Computed values

Bi2MnInO6 (P1) | r2SCAN+U | number of electrons in occupied 6s states per Bi atom 1.7 | occupied Bi 6s band center relative to the valence band maximum -8.79 eV | number of electrons in occupied 6p states per Bi atom 1.4 | occupied Bi 6p band center relative to the valence band maximum -3.90 eV | number of electrons in occupied 3d states per Mn atom 4.9 | occupied Mn 3d band center relative to the valence band maximum -3.59 eV
La2Cu2Ge3 (Cmcm) | r2SCAN | number of electrons in occupied 5d states per La atom 2.3 | occupied La 5d band centre relative to EF -2.70 eV | number of electrons in occupied 4f states per La atom 0.2 | occupied La 4f band centre relative to EF -2.00 eV | number of electrons in occupied 3d states per Cu atom 9.7 | occupied Cu 3d band centre relative to EF -3.21 eV
ScPtCuAu (I-4m2) | r2SCAN | number of electrons in occupied 3d states per Sc atom 1.9 | occupied Sc 3d band centre relative to EF -3.03 eV | number of electrons in occupied 5d states per Pt atom 9.1 | occupied Pt 5d band centre relative to EF -3.54 eV | number of electrons in occupied 3d states per Cu atom 9.7 | occupied Cu 3d band centre relative to EF -2.96 eV
NbCoRu (P63/mmc) | r2SCAN | number of electrons in occupied 4d states per Nb atom 4.2 | occupied Nb 4d band centre relative to EF -2.90 eV | number of electrons in occupied 3d states per Co atom 7.9 | occupied Co 3d band centre relative to EF -1.89 eV | number of electrons in occupied 4d states per Ru atom 7.3 | occupied Ru 4d band centre relative to EF -2.76 eV
UPtSn (P-62m) | r2SCAN | number of electrons in occupied 6d states per U atom 2.5 | occupied U 6d band centre relative to EF -3.25 eV | number of electrons in occupied 5f states per U atom 3.1 | occupied U 5f band centre relative to EF -0.56 eV | number of electrons in occupied 5d states per Pt atom 8.8 | occupied Pt 5d band centre relative to EF -4.07 eV
BiGaTe (Cm) | r2SCAN+rVV10 | number of electrons in occupied 6s states per Bi atom 1.8 | occupied Bi 6s band center relative to the valence band maximum -10.20 eV | number of electrons in occupied 6p states per Bi atom 3.1 | occupied Bi 6p band center relative to the valence band maximum -1.83 eV | number of electrons in occupied 4s states per Ga atom 1.2 | occupied Ga 4s band center relative to the valence band maximum -6.29 eV
La2Rh3Ge5 (Ibam) | r2SCAN | number of electrons in occupied 5d states per La atom 2.2 | occupied La 5d band centre relative to EF -2.75 eV | number of electrons in occupied 4f states per La atom 0.2 | occupied La 4f band centre relative to EF -1.91 eV | number of electrons in occupied 4d states per Rh atom 8.3 | occupied Rh 4d band centre relative to EF -2.77 eV
Sr2ZrPt4Ga3 (P-4m2) | r2SCAN | number of electrons in occupied 4d states per Zr atom 3.0 | occupied Zr 4d band centre relative to EF -2.71 eV | number of electrons in occupied 5d states per Pt atom 9.0 | occupied Pt 5d band centre relative to EF -3.68 eV | number of electrons in occupied 4s states per Ga atom 1.3 | occupied Ga 4s band centre relative to EF -6.83 eV
Y5Mg2Fe2 (Cmce) | r2SCAN | number of electrons in occupied 4d states per Y atom 2.2 | occupied Y 4d band centre relative to EF -1.31 eV | number of electrons in occupied 3d states per Fe atom 6.8 | occupied Fe 3d band centre relative to EF -2.23 eV
BaNi3As3 (Pm-3n) | r2SCAN | number of electrons in occupied 4p states per As atom 3.9 | occupied As 4p band centre relative to EF -3.43 eV
Hf2Cu3Ga4 (Cmce) | r2SCAN | number of electrons in occupied 4p states per Ga atom 2.5 | occupied Ga 4p band centre relative to EF -3.60 eV
Sc6Ni2Sn (Immm) | r2SCAN | number of electrons in occupied 5p states per Sn atom 3.5 | occupied Sn 5p band centre relative to EF -2.72 eV
La13Al2 (P-1) | r2SCAN | number of electrons in occupied 5d states per La atom 2.3 | occupied La 5d band centre relative to EF -1.01 eV | number of electrons in occupied 4f states per La atom 0.1 | occupied La 4f band centre relative to EF -0.67 eV | number of electrons in occupied 3p states per Al atom 2.0 | occupied Al 3p band centre relative to EF -1.40 eV
Sc3Al4 (Immm) | r2SCAN | number of electrons in occupied 3d states per Sc atom 1.9 | occupied Sc 3d band centre relative to EF -1.45 eV | number of electrons in occupied 3p states per Al atom 2.4 | occupied Al 3p band centre relative to EF -2.85 eV
pyrite-type iridium ditelluride | r2SCAN | number of electrons in occupied 5d states per Ir atom 8.0 | occupied Ir 5d band centre relative to EF -3.52 eV | number of electrons in occupied 5s states per Te atom 1.8 | occupied Te 5s band centre relative to EF -12.68 eV | number of electrons in occupied 5p states per Te atom 4.0 | occupied Te 5p band centre relative to EF -4.69 eV
AgBi6O4(AsO4)4 (P-1) | r2SCAN | number of electrons in occupied 4d states per Ag atom 9.4 | occupied Ag 4d band center relative to the valence band maximum -2.69 eV | number of electrons in occupied 6s states per Bi atom 1.8 | occupied Bi 6s band center relative to the valence band maximum -8.05 eV | number of electrons in occupied 6p states per Bi atom 1.3 | occupied Bi 6p band center relative to the valence band maximum -3.64 eV